Computed values

* Tm5Re2O12 (C2/m): DFT-r2SCAN elastic constant (C44) 66.4 GPa, elastic constant (C55) 91.0 GPa, elastic constant (C66) 65.7 GPa, elastic constant (C15) -0.4 GPa, elastic constant (C25) 4.9 GPa, elastic constant (C35) -12.0 GPa
* CuPd2PtO6 (Cmmm): DFT-r2SCAN elastic constant (C44) 8.6 GPa, elastic constant (C55) 62.7 GPa, elastic constant (C66) 114 GPa
* Cu₂Ti₃O₈ (copper titanium oxide) (C2/m): DFT-r2SCAN elastic constant (C44) 71.7 GPa, elastic constant (C55) 66.9 GPa, elastic constant (C66) 47.8 GPa, elastic constant (C15) 34.0 GPa, elastic constant (C25) 9.5 GPa, elastic constant (C35) -12.0 GPa
* La3Ga2Al9 (Immm): DFT-r2SCAN elastic constant (C11) 122 GPa, elastic constant (C12) 44.9 GPa, elastic constant (C13) 44.3 GPa, elastic constant (C22) 122 GPa, elastic constant (C23) 48.8 GPa, elastic constant (C33) 119 GPa
* VNi6Si (P4/mmm): DFT-r2SCAN elastic constant (C11) 343 GPa, elastic constant (C12) 184 GPa, elastic constant (C13) 189 GPa, elastic constant (C33) 330 GPa, elastic constant (C44) 146 GPa, elastic constant (C66) 146 GPa
* Sr₃PtCu intermetallic (P2₁/m): DFT-r2SCAN elastic constant (C11) 55.6 GPa, elastic constant (C12) 15.1 GPa, elastic constant (C13) 11.8 GPa, elastic constant (C22) 52.0 GPa, elastic constant (C23) 19.7 GPa, elastic constant (C33) 38.8 GPa
* Ta2RhPt (P4/mmm): DFT-r2SCAN elastic constant (C11) 343 GPa, elastic constant (C12) 263 GPa, elastic constant (C13) 173 GPa, elastic constant (C33) 466 GPa, elastic constant (C44) 144 GPa, elastic constant (C66) 165 GPa
* C22H32NiO4P2S4 (P-1): r2SCAN+rVV10 elastic constant (C45) -0.6 GPa, elastic constant (C46) 1.7 GPa, elastic constant (C56) -3.6 GPa
* Ba5(BO3)3(CN) (C2221): DFT-r2SCAN elastic constant (C44) 19.4 GPa, elastic constant (C55) 22.0 GPa, elastic constant (C66) 16.2 GPa
* C2H6NI2 (P-1): r2SCAN+rVV10 elastic constant (C44) 6.1 GPa, elastic constant (C55) 7.6 GPa, elastic constant (C66) 9.8 GPa, elastic constant (C14) 6.9 GPa, elastic constant (C15) -7.2 GPa, elastic constant (C16) -7.6 GPa
* YAl2Sn2 (Cmcm): DFT-r2SCAN (remark: elastically unstable) elastic constant (C44) 22.1 GPa, elastic constant (C55) 39.6 GPa, elastic constant (C66) -1.6 GPa
* CaMgSn (Pnma): DFT-r2SCAN elastic constant (C44) 40.7 GPa, elastic constant (C55) 33.0 GPa, elastic constant (C66) 33.2 GPa
* Y6Sb2PTe3 (C2/m): r2SCAN+rVV10 elastic constant (C44) 72.6 GPa, elastic constant (C55) 34.8 GPa, elastic constant (C66) 31.0 GPa, elastic constant (C15) 15.9 GPa, elastic constant (C25) -8.9 GPa, elastic constant (C35) -6.6 GPa
* C₆H₁₁NO₂ (P-1): r2SCAN+rVV10 elastic constant (C11) 40.2 GPa, elastic constant (C12) 14.9 GPa, elastic constant (C13) 9.9 GPa, elastic constant (C22) 33.5 GPa, elastic constant (C23) 10.2 GPa, elastic constant (C33) 37.6 GPa
* Ba5TeS4 (C2/m): r2SCAN+rVV10 elastic constant (C44) 21.6 GPa, elastic constant (C55) 27.8 GPa, elastic constant (C66) 36.9 GPa, elastic constant (C15) -4.9 GPa, elastic constant (C25) -9.4 GPa, elastic constant (C35) 13.4 GPa
* La₂Ag₂Zn intermetallic (C2/m): DFT-r2SCAN elastic constant (C44) 14.0 GPa, elastic constant (C55) 12.2 GPa, elastic constant (C66) 10.7 GPa, elastic constant (C15) 0.3 GPa, elastic constant (C25) 4.9 GPa, elastic constant (C35) 0.5 GPa
* Mg₈Rh₂Ga intermetallic (C2/m): DFT-r2SCAN elastic constant (C11) 108 GPa, elastic constant (C12) 32.1 GPa, elastic constant (C13) 33.0 GPa, elastic constant (C22) 118 GPa, elastic constant (C23) 41.9 GPa, elastic constant (C33) 113 GPa
* Tm₆CoBi₂ intermetallic (P-62m): r2SCAN+rVV10 elastic constant (C11) 108 GPa, elastic constant (C12) 55.1 GPa, elastic constant (C13) 43.3 GPa, elastic constant (C33) 101 GPa, elastic constant (C44) 50.8 GPa
* Pd4Pt2In (C2/m): DFT-r2SCAN elastic constant (C46) 5.9 GPa
* CGe₂ScY₃ (Immm): DFT-r2SCAN elastic constant (C44) 51.7 GPa, elastic constant (C55) 46.8 GPa, elastic constant (C66) 61.8 GPa
* BaRhBi intermetallic (C2/m): r2SCAN+rVV10 elastic constant (C44) 20.4 GPa, elastic constant (C55) 15.8 GPa, elastic constant (C66) 23.9 GPa, elastic constant (C15) 1.6 GPa, elastic constant (C25) -0.2 GPa, elastic constant (C35) -5.9 GPa
* AgOCN (P21/m): r2SCAN+rVV10 elastic constant (C44) 11.3 GPa, elastic constant (C55) 7.1 GPa, elastic constant (C66) 5.9 GPa, elastic constant (C15) -0.6 GPa, elastic constant (C25) 7.1 GPa, elastic constant (C35) 3.6 GPa
* C₂₁H₁₉N₃O₄ (P1): r2SCAN+rVV10 elastic constant (C44) 8.0 GPa, elastic constant (C55) 7.7 GPa, elastic constant (C66) 6.9 GPa, elastic constant (C14) 0.0 GPa, elastic constant (C15) 0.8 GPa, elastic constant (C16) 0.5 GPa
* Ba₄Ni₃C₅ (barium nickel carbide) (C2/m): DFT-r2SCAN elastic constant (C44) 20.1 GPa, elastic constant (C55) 44.7 GPa, elastic constant (C66) 5.5 GPa, elastic constant (C15) 3.6 GPa, elastic constant (C25) 2.5 GPa, elastic constant (C35) -9.3 GPa